Computed values

Calculations on LaPt3 (Pm-3m) with DFT-PBEsol yield a volume of the conventional unit cell (4 atoms) of 72.46 Å³.
With PET-MAD-S 1.6 (machine-learned potential), we obtain for AlB4N5 (I-4) a volume of the unit cell of 133.2 Å³, a number of formula units Z of 2 and a volume per atom of 6.661 Å³.
Calculations on RbNdSe2 (R-3m) with r2SCAN+rVV10 yield a volume of the conventional unit cell (hexagonal axes) of 386.3 Å³ and a number of formula units Z of 3.
With DFT-r2SCAN, we obtain for Sr4Pd8Bi3Sb (Fmm2) a cell volume of 1561 Å³ and a number of formula units Z of 4.
With MACE-MPA-0+D3(BJ) (machine-learned potential), we obtain for orthorhombic lanthanum tantalate a cell volume of 330.2 Å³ and a number of formula units Z of 4.
With DFT-r2SCAN, we obtain for InGaTeS5 (P1) a cell volume (8 atoms) of 223.1 Å³.
Calculations on Mo3Ir4Co (Cmm2) with DFT-PBEsol yield a cell volume (16 atoms) of 225.1 Å³.
Calculations on TaNi2Cu (Pmmm) with EAM (force field) (remark: doubtful: it relaxed to a cell whose proportions differ from the given one's by over 8%) yield a conventional cell volume of 49.16 Å³, a number of formula units Z of 1 and a volume per atom of 12.29 Å³.
Calculations on Ca2PbGeCl8 (P2/m) with r2SCAN+rVV10 yield a cell volume of 333.8 Å³ and a number of atoms in the cell of 12.
Calculations on CaFe2O3 (Immm) with DFT-HSE06 yield a unit cell volume (12 atoms) of 135.3 Å³ and a volume per atom of 11.27 Å³.
Calculations on RbEuS4 (P4/nbm) with r2SCAN+rVV10 yield a volume of the unit cell (12 atoms) of 299.6 Å³.
Calculations on Zr4ZnSnC2 (P-6m2) with DFT-r2SCAN yield a cell volume (8 atoms) of 140.6 Å³ and a volume per atom of 17.58 Å³.
With HSE12s, we obtain for Ti8CuNi2Pt (I4/mmm) a unit cell volume (24 atoms) of 359.0 Å³.
With DFT-PBE, we obtain for PbZnSSe (P3m1) a cell volume (4 atoms) of 116.7 Å³.
With DFT-HSE06, we obtain for Sr3MgZr4O12 (P-42m) a unit-cell volume of 268.4 Å³ and a number of atoms in the cell of 20.
With DFT-r2SCAN, we obtain for VNi4Zn3 (I4/mmm) a conventional cell volume (16 atoms) of 189.3 Å³ and a volume per atom of 11.83 Å³.
With DFT-r2SCAN, we obtain for ScAl2GaN4 (Cmmm) a cell volume V (16 atoms) of 150.7 Å³.
With DFT-PBEsol, we obtain for Au7Cd3 (C2/m) a conventional cell volume of 353.3 Å³ and a number of atoms in the cell of 20.
Calculations on BaRuPF (P4/nmm) with DFT-PBEsol yield a cell volume V (Z = 2) of 153.2 Å³.
Calculations on Pb2Sn2SeTe3 (R-3m) with DFT (LDA) yield a volume of the unit cell (hexagonal axes) of 719.1 Å³ and a number of formula units Z of 3.
With r2SCAN+D3(BJ), we obtain for Ta2MoS2Se4 (P3m1) a cell volume V (Z = 1) of 191.4 Å³.
With PET-OMat-S (machine-learned potential), we obtain for SrLiZn (P4/nmm) a unit cell volume of 166.4 Å³ and a number of formula units Z of 2.
With SevenNet-0 (machine-learned potential), we obtain for CdHg2 (P6/mmm) a volume of the unit cell of 77.65 Å³ and a number of formula units Z of 1.
With DFT-r2SCAN, we obtain for Hf3CoB7 (Cmcm) a unit cell volume (Z = 4) of 423.3 Å³.
With DFT-r2SCAN, we obtain for cobalt(II) sulfide (F-43m) a cell volume V (Z = 4) of 119.4 Å³.
With MACE-MPA-0 (machine-learned potential), we obtain for Zr3RhNi2Ga3 (P-62m) a volume of the conventional unit cell of 146.8 Å³ and a number of atoms in the cell of 9.
Calculations on delafossite copper aluminum oxide (R-3m) with DFT-r2SCAN yield a unit cell volume (hexagonal axes) of 118.8 Å³ and a number of formula units Z of 3.
Calculations on HfZrTi2O8 (I-4m2) with DFT-PBEsol yield a conventional cell volume of 290.8 Å³ and a number of formula units Z of 2.
Calculations on CoAg (Cmmm) with DFT-PBE yield a unit-cell volume of 58.97 Å³ and a number of formula units Z of 2.
With SevenNet-0 (machine-learned potential), we obtain for BaTi3O6 (P4/mmm) a volume of the unit cell (10 atoms) of 121.1 Å³.
With PW91, we obtain for rock-salt barium selenide a volume of the conventional unit cell (8 atoms) of 295.7 Å³.
With MACE-MPA-0 (machine-learned potential), we obtain for NaGaTe2 (I-42d) a volume of the unit cell of 552.1 Å³ and a number of atoms in the cell of 16.